DFT results

Compound  Symmetry  Theory  Result
orthorhombic Ge$_{2}$SSe  Pmn2$_{1}$  vdW-DF  cell volume 215.2 Å³; number of formula units Z 2; volume per atom 26.90 Å³
PbBrF  P4/nmm  LAK  conventional cell volume 141.4 Å³; number of atoms in the cell 6
orthorhombic Pb$_{2}$Cd$_{6}$Se$_{4}$Te$_{3}$S  Fmm2  PET-OMat-S (machine-learned potential)  unit-cell volume 2191 Å³; number of formula units Z 4; volume per atom 34.24 Å³
B19 TiPt  Pmma  DFT (r2SCAN)  conventional cell volume (4 atoms) 61.76 Å³
cubic Ta$_{4}$GaTe$_{4}$S$_{4}$  F$\bar{4}$3m  optB88-vdW  unit cell volume (Z = 4) 1322 Å³
tetragonal AgBiF$_{4}$  P4/mmm  r2SCAN+rVV10  cell volume V (6 atoms) 89.58 Å³
tetragonal Nb$_{4}$Co$_{4}$Ga$_{2}$BiSb  I$\bar{4}$  DFT (r2SCAN)  cell volume 399.4 Å³; number of atoms in the cell 24
orthorhombic BaLaAgS$_{3}$  Cmcm  hybrid DFT (HSE06)  volume of the conventional unit cell (Z = 4) 632.9 Å³
cubic Cu$_{3}$SO$_{4}$F  P$\bar{4}$3m  DFT (r2SCAN)  unit cell volume (Z = 1) 99.46 Å³
KH  Fm-3m  DFT (PBEsol)  cell volume V (8 atoms) 176.0 Å³; volume per atom 21.99 Å³
tetragonal BaMn$_{2}$P$_{2}$  I4/mmm  optB88-vdW  cell volume (Z = 2) 199.1 Å³
rhombohedral Al$_{2}$S$_{3}$  R$\bar{3}$c  DFT (PBEsol)  unit-cell volume (hexagonal axes) 512.2 Å³; number of atoms in the cell 30
tetragonal Na$_{2}$PdH$_{4}$  I4/mmm  DFT (r2SCAN)  volume of the unit cell (Z = 2) 153.4 Å³
TaNbW2B4  Pmm2  DFT (r2SCAN)  cell volume V 86.32 Å³; number of formula units Z 1
trigonal CaFeAlGe$_{2}$  P3m1  DFT (r2SCAN)  conventional cell volume (5 atoms) 104.2 Å³
rhombohedral ordered Sn$_{0.75}$Ge$_{0.25}$Te  R3m  r2SCAN+rVV10  volume of the conventional unit cell (hexagonal axes, 24 atoms) 748.3 Å³
CoNiCuS4  Imma  DFT (r2SCAN)  unit-cell volume (28 atoms) 425.9 Å³; volume per atom 15.21 Å³
β-MoSi$_{2}$  -  DFT (r2SCAN)  unit-cell volume 119.7 Å³; number of formula units Z 3; volume per atom 13.30 Å³
B2 CaCd  -  DFT (PBEsol)  unit cell volume (Z = 1) 53.71 Å³; volume per atom 26.86 Å³
orthorhombic ZrMoCu$_{6}$  Pmm2  DFT (PBE)  cell volume (Z = 1) 110.1 Å³
Cd6SeSTe4  C2  PET-OMAD-S (machine-learned potential)  cell volume 670.8 Å³; number of atoms in the cell 24; volume per atom 27.95 Å³
monoclinic KNa$_{2}$Au$_{3}$Se$_{3}$  P2$_{1}$/m  r2SCAN+rVV10  cell volume V 457.2 Å³; number of atoms in the cell 18
cubic IrSi  P2$_{1}$3  SevenNet-0 (machine-learned potential)  unit-cell volume (Z = 4) 109.6 Å³; volume per atom 13.69 Å³
rhombohedral ZnNiF$_{6}$  R$\bar{3}$  DFT (r2SCAN)  volume of the unit cell (hexagonal axes) 265.2 Å³; number of atoms in the cell 24; volume per atom 11.05 Å³
Cs2Pb2Si2O7  P-3m1  DFT (r2SCAN)  volume of the conventional unit cell 243.9 Å³; number of formula units Z 1
orthorhombic MoAl$_{5}$  Amm2  DFT (LDA)  volume of the unit cell 182.0 Å³; number of formula units Z 2
orthorhombic K$_{5}$MnCl$_{8}$  Cmmm  r2SCAN+U+rVV10  unit cell volume (Z = 2) 925.1 Å³
orthorhombic Ta$_{3}$NbC$_{4}$  Pmm2  PET-MAD-S 1.6 (machine-learned potential)  cell volume V 92.82 Å³; number of formula units Z 1; volume per atom 11.60 Å³
tetragonal MgBeF$_{4}$  I$\bar{4}$  DFT (PBE)  unit cell volume (Z = 2) 244.0 Å³
orthorhombic AlBN$_{2}$  Pmc2$_{1}$  DFT (PBEsol)  volume of the conventional unit cell 64.38 Å³; number of atoms in the cell 8
monoclinic Sr$_{3}$CaB$_{8}$O$_{16}$  P2  DFT (r2SCAN)  unit-cell volume 334.6 Å³; number of atoms in the cell 28
tetragonal Hf$_{2}$ZrCuN  P4/mmm  PET-OMat-S (machine-learned potential)  cell volume V (5 atoms) 84.15 Å³